DFT results

Task: estimate the r²SCAN result for Fe₇Al (I4/mmm, no. 139).
Answer: elastic shear modulus 69 GPa

Q: What does r²SCAN give for Zr₂WSi₂ (P4/mbm, no. 127)?
A: The mean Bader effective charge QB of Zr is 1.47 e, the mean Bader effective charge QB of W is -0.39 e and the mean Bader effective charge QB of Si is -1.28 e.

Q: What does r²SCAN+U give for Li4Fe2Cr3V3O16 (Cm)?
A: The K0 is 136 GPa.

Q: What does HSE06 + SOC give for BiI₃ (P-31m, no. 162)?
A: The intrinsic Seebeck coefficient along the a axis at 900 K is -616 μV/K and the intrinsic Seebeck coefficient along the c axis at 900 K is -385 μV/K.